First-principles data

- Y2FeNiC (space group P4/mmm): r2SCAN meta-GGA wavelength (dip in reflectance) 410 nm, reflectance (dip in reflectance) 40 %
- amorphous Hf49Zr29Al22 oxide: r2SCAN+rVV10 (remark: a learned potential made the glass; this method failed its lab check; its conductivities tend to be low) Allen-Feldman thermal conductivity at 300 K 0.875 W/(m K), thermal diffusivity at 300 K 0.344 mm²/s
- NiAs-type MnO (space group P63/mmc): r2SCAN+U largest altermagnetic splitting 0.76 eV, mean altermagnetic splitting 0.108 eV, lead of the best altermagnetic order over the best other 2.4 meV per magnetic atom
- interface between RuAl(110) and ZnTiO3(0001): r2SCAN+rVV10 (remark: this method failed its lab check) work of separation 1.37 J/m², work of adhesion (at most twice the metal's surface energy) 1.37 J/m², contact angle 119 degrees
- rubidium dysprosium sulfide (RbDyS2) (space group R-3m, #166), point defect V_Rb: r2SCAN+rVV10 with HSE06 band edges (remark: 4f levels left out) transition level above valence band (+1/0) 0.31 eV, transition level below conduction band (+1/0) 2.88 eV, transition level above valence band (0/-1) 0.36 eV, transition level below conduction band (0/-1) 2.83 eV
- B in place of Si at the interface of SiO2 on Si(111), graded model, 0.49×10¹⁴ per cm²: r2SCAN meta-GGA (remark: a nearly equal site gives another shift; an idealized interface; this method failed its lab check) segregation energy (from the interior of Si) -0.13 eV
- cesium potassium rhodium oxide (CsK2RhO4) (space group I-42m, #121): r2SCAN meta-GGA energy above hull 64 meV/atom, cohesive energy 3.62 eV/atom, density 3.76 g/cm³
- La2CuZn3Ge4 (space group P-4m2): r2SCAN meta-GGA absorption of a small sphere in water (400 to 700 nm) 12 μm²/μm³, absorption of a small sphere in water (700 to 1350 nm) 4.3 μm²/μm³
- MnO8P2V (space group P21/m, #11): r2SCAN+U elastic constant (C44) 39.8 GPa, elastic constant (C55) 43.2 GPa, elastic constant (C66) 33.1 GPa, elastic constant (C15) 7.6 GPa, elastic constant (C25) -6.2 GPa, elastic constant (C35) 27.2 GPa
- calcium tin oxide (Ca2Sn3O8) (space group C2/m, #12), calculated at 300 K: r2SCAN meta-GGA frequency below which heat is carried in 100 nm grains (50%) 84 cm-1, frequency below which heat is carried in 100 nm grains (90%) 211 cm-1
- C11H12O2S2 (space group P21, #4): r2SCAN+rVV10 mean electron effective mass 3.60 m_e
- Fe3Co4 intermetallic (space group Cm, #8): r2SCAN + spin-orbit coupling magnetic anisotropy constant 0.064 MJ/m³, magnetic anisotropy energy 0.0045 meV per magnetic atom, spin magnetisation 2.37 T